Simulation summary

[MACE-MPA-0 (machine-learned potential)] Ag6As2O6SeS in R3: unit cell volume (hexagonal axes, 48 atoms) = 890.8 Å³
[DFT (LDA)] Cd4Zn2S3Se3 in P3m1: cell volume V (Z = 1) = 287.7 Å³